We ran MACE-MPA-0 (machine-learned potential) on Hf6Fe5Co in Immm and found that its unit-cell volume (Z = 2) is 369.9 Å³.

We ran GFN1-xTB (tight binding) on Ge7C in P3m1, no. 156 and found that its unit cell volume is 172.0 Å³ and its number of formula units Z is 1.